{"compound": "orthorhombic InBa₃P₃", "space_group": "Cmce, #64", "system": "gap: G0W0, wavelength: 589, thickness: 50", "method": "r2SCAN meta-GGA", "calculated Kane energy at the minimum direct band gap [eV]": 0.00}
{"compound": "GaAsHCl", "space_group": "P3m1", "method": "r2SCAN meta-GGA", "calculated Kane energy at the minimum direct band gap [eV]": 11.95}